First-principles data

Task: estimate the PBE+D3(BJ) result for NbWS3Se [C2/m].
Answer: unit cell volume 448.0 Å³, number of atoms in the cell 24 and volume per atom 18.67 Å³

Task: estimate the r2SCAN result for MgCdPbZnSe4 [I-4].
Answer: unit cell volume 460.1 Å³ and number of atoms in the cell 16

Task: estimate the PET-OMat-S (machine-learned potential) result for OsRu3Sb8 [C2/m].
Answer: unit cell volume (Z = 2) 525.4 Å³ and volume per atom 21.89 Å³

Task: estimate the HSE06 result for SrCdSn2O6 [P-1].
Answer: unit cell volume (Z = 2) 276.4 Å³

Q: What does r2SCAN give for Ni3AgIn2 [P-6m2]?
A: The unit cell volume (Z = 1) is 99.49 Å³.

Q: What does PBEsol give for Li4AgCl5 [R3m]?
A: The unit cell volume (hexagonal axes) is 634.7 Å³, the number of atoms in the cell is 30 and the volume per atom is 21.16 Å³.

Q: What does GAM give for CaAu2In [P4/mmm]?
A: The unit cell volume is 94.54 Å³ and the number of atoms in the cell is 4.

Q: What does rVV10 give for NiCoS2 [P-4m2]?
A: The unit cell volume (Z = 1) is 66.60 Å³.

Task: estimate the optB88-vdW result for Na2InGaH4 [Amm2].
Answer: unit cell volume 259.8 Å³ and number of formula units Z 2

Task: estimate the rigid-ion Morse (force field) result for Nd2O3 [P-3m1].
Answer: unit cell volume (Z = 1) 78.40 Å³

Task: estimate the HSE06 result for Ca2RuIrO6 [P21/c].
Answer: unit cell volume (Z = 2) 225.8 Å³

Q: What does PBEsol give for Ta5AlSiC3 [R3m]?
A: The unit cell volume (hexagonal axes) is 397.1 Å³ and the number of formula units Z is 3.

Q: What does r²SCAN+D4 give for CICl4 [I4/mmm]?
A: The unit cell volume (Z = 4) is 842.2 Å³.

Q: What does r2SCAN give for RbCuMnTeS [C2221] (remark: not the ground state)?
A: The unit cell volume is 520.3 Å³ and the number of formula units Z is 4.

Q: What does PBEsol give for CuPt7 [Fm-3m]?
A: The unit cell volume is 466.7 Å³ and the number of formula units Z is 4.

Q: What does PET-MAD-S 1.6 (machine-learned potential) give for Nb2O5 [I4/mmm]?
A: The unit cell volume is 263.2 Å³ and the number of atoms in the cell is 14.